Computed values

According to rMS-RPBEl, AlZrSr2O6 (Fm-3m, #225) has a computed E_gap of 0.00 eV.

At the HSE level, WVO4 (Imm2) (remark: doubtful) shows a computed E_gap of 0.98 eV.

According to HSEsol, Pt3PdNi4 (I4/mmm, #139) has a computed E_gap of 0.00 eV.

According to HSE, layered perovskite Ti3Ag2La2O10 has a computed E_gap of 3.36 eV.